Formula  Space group  System  Functional  n_film(248 nm)  k (film, λ = 248 nm)
KTaN2  I-42d  gap: HSE06, wavelength: 248, period: 100, width: 30, height: 150  r2SCAN with the gap of HSE06, with independent particles  2.29  1.68